DFT results

Within r2SCAN+U, monoclinic UGaSr<sub>2</sub>O<sub>6</sub> (space group P2<sub>1</sub>/c, monoclinic) is found to have an average Bader volume per Sr atom of 16.3 Å3, an average Bader volume per Ga atom of 7.1 Å3, an average Bader volume per U atom of 14.7 Å3 and an average Bader volume per O atom of 13.5 Å3.
Within DFT (r2SCAN), cubic PdNi<sub>2</sub>S<sub>4</sub> (space group Fd-3m, cubic) is found to have an average Bader volume per Ni atom of 9.4 Å3, an average Bader volume per Pd atom of 19.1 Å3 and an average Bader volume per S atom of 18.5 Å3.
Within DFT (r2SCAN), orthorhombic AlGaMgS<sub>4</sub> (space group Imma, orthorhombic) is found to have an average Bader volume per Mg atom of 5.3 Å3, an average Bader volume per Ga atom of 13.0 Å3, an average Bader volume per Al atom of 4.8 Å3 and an average Bader volume per S atom of 27.0 Å3.
Within r2SCAN+rVV10, monoclinic ReBrCl<sub>3</sub> (space group C2/m, monoclinic) is found to have an average Bader volume per Re atom of 13.2 Å3, an average Bader volume per Br atom of 28.2 Å3 and an average Bader volume per Cl atom of 25.7 Å3.